Simulation summary

According to PET-OMat-S (machine-learned potential), Ta₂B (space group P-3m1) has a cell volume (Z = 1) of 43.70 Å³.